First-principles data

When Na$_3$InSb$_2$ [P2$_1$/c, no. 14] is calculated with r2SCAN+rVV10, the energy above the hull (EAH) is 0.0 meV atom⁻¹, the E$_{coh}$ per atom is 2.45 eV atom⁻¹, the density ρ is 4.21 g cm⁻³ and the formation energy with SOC is -0.515 eV atom⁻¹.